Calculated properties

orthorhombic Tl2P2S6 (Immm), holes by r2SCAN with spin–orbit coupling => peak thermoelectric power factor per relaxation time at 300 K 16 ×10¹⁰ W/(m K² s), peak thermoelectric power factor per relaxation time at 600 K 29 ×10¹⁰ W/(m K² s), peak thermoelectric power factor per relaxation time at 900 K 33 ×10¹⁰ W/(m K² s)
CdZn2O3 (Cc), holes by HSE06 with spin–orbit coupling => peak thermoelectric power factor per relaxation time at 300 K 20 ×10¹⁰ W/(m K² s), peak thermoelectric power factor per relaxation time at 600 K 51 ×10¹⁰ W/(m K² s), peak thermoelectric power factor per relaxation time at 900 K 76 ×10¹⁰ W/(m K² s)
Sr3Lu4O9 (R3), electrons by r2SCAN with spin–orbit coupling => peak thermoelectric power factor per relaxation time at 300 K 2.7 ×10¹⁰ W/(m K² s), peak thermoelectric power factor per relaxation time at 600 K 7.3 ×10¹⁰ W/(m K² s), peak thermoelectric power factor per relaxation time at 900 K 13 ×10¹⁰ W/(m K² s)
triclinic FeSi4P4 (P1), holes by HSE06 with spin–orbit coupling => maximum PF/τ at 300 K with a Seebeck coefficient of at least 100 μV/K in magnitude 7.8 ×10¹⁰ W/(m K² s)
Pb4TiO6 (Cc), electrons by HSE06 with spin–orbit coupling => peak thermoelectric power factor per relaxation time at 300 K 8.4 ×10¹⁰ W/(m K² s), peak thermoelectric power factor per relaxation time at 600 K 15 ×10¹⁰ W/(m K² s)
orthorhombic BaCaPb (Pnma), electrons by r2SCAN with spin–orbit coupling (remark: The undoped crystal's own electrons and holes change the coefficient by 10 μV/K or more up to 10¹⁹ per cm³ at 600 K and up to 10²⁰ at 900 K, and the second set's often at heavier doping and lower temperature too. Those values hang on the gap, and on giving electrons and holes the same relaxation time. r2SCAN usually makes a gap too narrow) => peak thermoelectric power factor per relaxation time at 600 K 14 ×10¹⁰ W/(m K² s), peak thermoelectric power factor per relaxation time at 900 K 21 ×10¹⁰ W/(m K² s)
monoclinic Ca4SnSe5 (C2/m), electrons by r2SCAN with spin–orbit coupling => peak thermoelectric power factor per relaxation time at 300 K 11 ×10¹⁰ W/(m K² s), peak thermoelectric power factor per relaxation time at 600 K 30 ×10¹⁰ W/(m K² s), peak thermoelectric power factor per relaxation time at 900 K 49 ×10¹⁰ W/(m K² s)
Sr2NCl (R-3m), holes by r2SCAN with spin–orbit coupling (remark: The holes are so heavy that they may hop rather than move in bands, which the calculation assumes) => peak thermoelectric power factor per relaxation time at 300 K 15 ×10¹⁰ W/(m K² s), peak thermoelectric power factor per relaxation time at 600 K 22 ×10¹⁰ W/(m K² s), peak thermoelectric power factor per relaxation time at 900 K 24 ×10¹⁰ W/(m K² s)
trigonal Li3LaBi2 (P-3m1), electrons by HSE06 with spin–orbit coupling => maximum PF/τ at 900 K with a Seebeck coefficient of at least 100 μV/K in magnitude 47 ×10¹⁰ W/(m K² s)
tetragonal MgGa2SiAs4 (I-42m), electrons by r2SCAN with spin–orbit coupling => peak thermoelectric power factor per relaxation time at 300 K 4.7 ×10¹⁰ W/(m K² s), peak thermoelectric power factor per relaxation time at 600 K 16 ×10¹⁰ W/(m K² s), peak thermoelectric power factor per relaxation time at 900 K 40 ×10¹⁰ W/(m K² s)
GeS2 (I-42d), electrons by HSE06 with spin–orbit coupling => peak thermoelectric power factor per relaxation time at 300 K 11 ×10¹⁰ W/(m K² s), peak thermoelectric power factor per relaxation time at 600 K 34 ×10¹⁰ W/(m K² s), peak thermoelectric power factor per relaxation time at 900 K 54 ×10¹⁰ W/(m K² s)
triclinic Ti3O5(SeO3) (P1), holes by r2SCAN with spin–orbit coupling => peak thermoelectric power factor per relaxation time at 300 K 12 ×10¹⁰ W/(m K² s), peak thermoelectric power factor per relaxation time at 600 K 16 ×10¹⁰ W/(m K² s), peak thermoelectric power factor per relaxation time at 900 K 17 ×10¹⁰ W/(m K² s)
CuPt-ordered InAs0.5P0.5 (R3m), holes by r2SCAN with spin–orbit coupling (remark: The undoped crystal's own electrons and holes change the coefficient by 10 μV/K or more up to 10¹⁸ per cm³ at 600 K and up to 10¹⁹ at 900 K, and the second set's often at heavier doping and lower temperature too. Those values, of which some even have their sign reversed, hang on the gap, and on giving electrons and holes the same relaxation time. r2SCAN usually makes a gap too narrow. HSE06 gives these bands a gap of 0.74 eV) => peak thermoelectric power factor per relaxation time at 300 K 8.8 ×10¹⁰ W/(m K² s), peak thermoelectric power factor per relaxation time at 600 K 29 ×10¹⁰ W/(m K² s), peak thermoelectric power factor per relaxation time at 900 K 53 ×10¹⁰ W/(m K² s)
Cu2HgSiTe3Se (Cm), electrons by HSE06 with spin–orbit coupling => maximum PF/τ at 300 K with a Seebeck coefficient of at least 100 μV/K in magnitude 2.1 ×10¹⁰ W/(m K² s), maximum PF/τ at 600 K with a Seebeck coefficient of at least 100 μV/K in magnitude 8.4 ×10¹⁰ W/(m K² s), maximum PF/τ at 900 K with a Seebeck coefficient of at least 100 μV/K in magnitude 20 ×10¹⁰ W/(m K² s)
cubic ordered Mg0.125Zn0.875Se (F-43m), electrons by r2SCAN with spin–orbit coupling => peak thermoelectric power factor per relaxation time at 300 K 1.5 ×10¹⁰ W/(m K² s), peak thermoelectric power factor per relaxation time at 600 K 4.0 ×10¹⁰ W/(m K² s), peak thermoelectric power factor per relaxation time at 900 K 7.2 ×10¹⁰ W/(m K² s)
orthorhombic LiScGeO4 (Pnma), holes by HSE06 with spin–orbit coupling => peak thermoelectric power factor per relaxation time at 300 K 15 ×10¹⁰ W/(m K² s), peak thermoelectric power factor per relaxation time at 600 K 29 ×10¹⁰ W/(m K² s), peak thermoelectric power factor per relaxation time at 900 K 34 ×10¹⁰ W/(m K² s)